DFT-PBEsol run on ordered MgMnSe₀.₅Te₁.₅ in P-4m2, #115 (remark: not the ground state) finished: unit-cell volume (8 atoms) = 241.8 Å³